Computed values

We ran PET-OMAD-S (machine-learned potential) on Al3Ru2Mg (P4/mmm, No. 123) and found that its bulk modulus is 130 GPa.